Simulation summary

bilayer of TaFeTe3
functional: r2SCAN+rVV10
remark: this method failed a lab check: work of separation
ideal work of separation: 0.338 J/m²

Cmcm SrSn(010) on P3121 GaPO4(10-12)
functional: r2SCAN+rVV10
remark: this method failed a lab check: work of separation
work of separation W_sep: 1.91 J/m²

orthorhombic Ag2O3(010) on scheelite-type SrZnF4(001)
functional: r2SCAN+rVV10
work of separation W_sep: 1.14 J/m²
closest atomic contact across the interface: 2.05 angstrom
potential step due to the interface dipole: -0.0601 eV

hexagonal C(0001) on hexagonal Cr2AlC(0001)
functional: r2SCAN+rVV10
work of separation W_sep: 1.61 J/m²
closest atomic contact across the interface: 2.18 angstrom
CPD: -0.46 eV

tetragonal Nb5Se4(100) on cubic MgS(100)
functional: r2SCAN+rVV10
remark: this method failed a lab check: work of separation
work of separation W_sep: 0.179 J/m²

orthorhombic CdP2(100) on cubic BeSe(110)
functional: r2SCAN+rVV10
work of separation W_sep: 0.758 J/m²
closest atomic contact across the interface: 2.26 angstrom
potential step due to the interface dipole: -0.740 eV

face-centered cubic Al(100) on cubic TmMg(100)
functional: r2SCAN+rVV10
work of separation W_sep: 2.43 J/m²
closest atomic contact across the interface: 2.89 angstrom
CPD: 1.14 eV

Fm-3m SrS(100) on P63/mmc BN(0001)
functional: r2SCAN+rVV10
work of separation W_sep: 0.332 J/m²
closest atomic contact across the interface: 3.41 angstrom
potential step due to the interface dipole: 0.255 eV

hexagonal Mo2GaC(10-10) on anti-K2NiF4-type Ca4P2O(001)
functional: r2SCAN+rVV10
remark: this method failed a lab check: work of separation
work of separation W_sep: 1.02 J/m²

In(101) coating on CdF2(110)
functional: r2SCAN+rVV10
remark: this method failed a lab check: a work of adhesion's change between two substrates
work of separation W_sep: 0.870 J/m²
work of adhesion Wad (at most 2γ_metal): 0.871 J/m²

I-42d AgGaTe2(101) on P42/mnm SnO2(110)
functional: r2SCAN+rVV10
work of separation W_sep: 1.01 J/m²
closest atomic contact across the interface: 1.89 angstrom
potential step due to the interface dipole: -0.727 eV

rhombohedral Y2C(0001) on zircon-type HfSiO4(100)
functional: r2SCAN+rVV10
remark: this method failed a lab check: work of separation
work of separation W_sep: 1.82 J/m²